Computed values

r²SCAN gives Ta$_{3}$W (R$\bar{3}$m, no. 166) (remark: metallic, and in good metals electrons carry most of the heat) a bulk modulus divided by modulus of rigidity of 3.25, a speed of longitudinal sound waves of 4.31 km s⁻¹, a transverse acoustic velocity of 2.01 km s⁻¹, a Debye-averaged speed of sound of 2.27 km s⁻¹, a characteristic Debye temperature Θ of 261 K and a κ$_{L}$,min of 0.69 W m-1 K-1. r²SCAN gives Tl-1212 TlSr$_{2}$YCu$_{2}$O$_{7}$ a bulk modulus divided by modulus of rigidity of 1.95, a speed of longitudinal sound waves of 5.69 km s⁻¹, a transverse acoustic velocity of 3.14 km s⁻¹, a Debye-averaged speed of sound of 3.50 km s⁻¹, a characteristic Debye temperature Θ of 440 K and a κ$_{L}$,min of 1.2 W m-1 K-1. r²SCAN gives Ba$_{3}$Cu$_{2}$Al$_{9}$ (Immm, no. 71) (remark: metallic, and in good metals electrons carry most of the heat) a bulk modulus divided by modulus of rigidity of 1.32, a speed of longitudinal sound waves of 5.00 km s⁻¹, a transverse acoustic velocity of 3.07 km s⁻¹, a Debye-averaged speed of sound of 3.39 km s⁻¹, a characteristic Debye temperature Θ of 353 K and a κ$_{L}$,min of 0.76 W m-1 K-1. r²SCAN predicts that Ir$_{3}$Te$_{4}$S$_{2}$ (C2/m, no. 12) (remark: metallic, and in good metals electrons carry most of the heat) has a bulk modulus divided by modulus of rigidity of 1.79, a speed of longitudinal sound waves of 4.34 km s⁻¹, a transverse acoustic velocity of 2.45 km s⁻¹, a Debye-averaged speed of sound of 2.73 km s⁻¹, a characteristic Debye temperature Θ of 292 K and a κ$_{L}$,min of 0.66 W m-1 K-1. r²SCAN predicts that Ru$_{7}$IrO$_{16}$ (Immm, no. 71) has a bulk modulus divided by modulus of rigidity of 2.45, a speed of longitudinal sound waves of 7.33 km s⁻¹, a transverse acoustic velocity of 3.77 km s⁻¹, a Debye-averaged speed of sound of 4.22 km s⁻¹, a characteristic Debye temperature Θ of 574 K and a κ$_{L}$,min of 1.7 W m-1 K-1. r²SCAN+rVV10 gives C$_{6}$H$_{3}$N$_{2}$SBr (P$\bar{1}$, no. 2) a bulk modulus divided by modulus of rigidity of 2.06, a speed of longitudinal sound waves of 3.03 km s⁻¹, a transverse acoustic velocity of 1.65 km s⁻¹, a Debye-averaged speed of sound of 1.84 km s⁻¹, a characteristic Debye temperature Θ of 235 K and a κ$_{L}$,min of 0.65 W m-1 K-1. r²SCAN gives HoAu$_{2}$Si$_{2}$ (I4/mmm, no. 139) (remark: metallic, and in good metals electrons carry most of the heat) a bulk modulus divided by modulus of rigidity of 2.75, a speed of longitudinal sound waves of 4.15 km s⁻¹, a transverse acoustic velocity of 2.05 km s⁻¹, a Debye-averaged speed of sound of 2.30 km s⁻¹, a characteristic Debye temperature Θ of 261 K and a κ$_{L}$,min of 0.66 W m-1 K-1. r²SCAN predicts that Ca$_{2}$Cu$_{3}$AuGe$_{4}$ (P$\bar{4}$m2, no. 115) (remark: metallic, and in good metals electrons carry most of the heat) has a bulk modulus divided by modulus of rigidity of 3.03, a speed of longitudinal sound waves of 4.23 km s⁻¹, a transverse acoustic velocity of 2.03 km s⁻¹, a Debye-averaged speed of sound of 2.28 km s⁻¹, a characteristic Debye temperature Θ of 259 K and a κ$_{L}$,min of 0.67 W m-1 K-1.